Computed values

- Ag1 Ba2 Sn3 (Fmmm): DFT-r2SCAN lightness (L*) 74, a* 1, b* (CIELAB color) 6, metric chroma C*_ab 6
- Nb5 W1 (Cmmm): DFT-r2SCAN lightness (L*) 80, a* 1, b* (CIELAB color) -1, metric chroma C*_ab 2
- La2NiC4 (Ibam): DFT-r2SCAN lightness (L*) 71, a* -4, b* (CIELAB color) 6, metric chroma C*_ab 7
- filled skutterudite CaRu4P12: DFT-r2SCAN lightness (L*) 69, a* -1, b* (CIELAB color) -6, metric chroma C*_ab 6
- Cu1 Pd4 Zn8 (Pmm2): DFT-r2SCAN lightness (L*) 84, a* 3, b* (CIELAB color) 8, metric chroma C*_ab 8
- YScIr (Pnma): DFT-r2SCAN lightness (L*) 72, a* 4, b* (CIELAB color) -4, metric chroma C*_ab 5
- As1 Au2 Ba2 P1 (P-6m2): r²SCAN+rVV10 lightness (L*) 72, a* -6, b* (CIELAB color) 7, metric chroma C*_ab 9
- Fe1 Ga2 Rh5 (I4/mmm): DFT-r2SCAN lightness (L*) 84, a* -1, b* (CIELAB color) -1, metric chroma C*_ab 1
- Y5HfP6 (C2/m): DFT-r2SCAN lightness (L*) 68, a* -1, b* (CIELAB color) 1, metric chroma C*_ab 1
- Cu2 In1 Mg2 Sc5 (P4/mbm): DFT-r2SCAN lightness (L*) 78, a* -2, b* (CIELAB color) 1, metric chroma C*_ab 3
- CrNiPt2 (P4/mmm): DFT-r2SCAN lightness (L*) 81, a* -4, b* (CIELAB color) -5, metric chroma C*_ab 6
- Al1 B6 Sc2 (Pbam): DFT-r2SCAN lightness (L*) 71, a* 0.00, b* (CIELAB color) 0.00, metric chroma C*_ab 0.00
- Nb1 Ta2 Zr1 (P4/mmm): DFT-r2SCAN lightness (L*) 77, a* 8, b* (CIELAB color) 3, metric chroma C*_ab 9
- Mg2Pt4Cu2B (I4/mmm): DFT-r2SCAN lightness (L*) 78, a* -2, b* (CIELAB color) -3, metric chroma C*_ab 4
- Ba3Ag9Au2 (Immm): DFT-r2SCAN lightness (L*) 82, a* -3, b* (CIELAB color) 4, metric chroma C*_ab 5
- Ca1 P4 U3 (Cmmm): DFT-r2SCAN lightness (L*) 64, a* 1, b* (CIELAB color) -2, metric chroma C*_ab 2
- Cr1 Ga1 Ni6 (P4/mmm): DFT-r2SCAN lightness (L*) 86, a* 0.00, b* (CIELAB color) 4, metric chroma C*_ab 4
- MgPt2 (I41/amd): DFT-r2SCAN lightness (L*) 83, a* 0.00, b* (CIELAB color) 5, metric chroma C*_ab 5
- Ca2 F1 O6 Ta2 (Fd-3m): DFT-r2SCAN lightness (L*) 41, a* 0.00, b* (CIELAB color) -5, metric chroma C*_ab 5
- Ga4 Ir3 Mg1 Y2 (P-4m2): DFT-r2SCAN lightness (L*) 78, a* 2, b* (CIELAB color) 0.00, metric chroma C*_ab 2
- Ag1 La2 Si3 (Fmmm): DFT-r2SCAN lightness (L*) 73, a* 1, b* (CIELAB color) 2, metric chroma C*_ab 3
- MgCu2-type ZrFe2: DFT-r2SCAN lightness (L*) 81, a* -3, b* (CIELAB color) 5, metric chroma C*_ab 6
- Zn8 Zr1 (I4/mmm): DFT-r2SCAN lightness (L*) 83, a* 0.00, b* (CIELAB color) 0.00, metric chroma C*_ab 0.00
- Al2 Ge3 Sr3 (Cmcm): DFT-r2SCAN lightness (L*) 74, a* -2, b* (CIELAB color) -4, metric chroma C*_ab 4